Compound & Space group & System & Functional & Isomer shift against NpAl2 (Np) [mm/s] \\
\hline
Cs1 Np1 O8 S2 & P2$_{1}$/c & 237Np Mössbauer spectrum & r²SCAN & 38 \\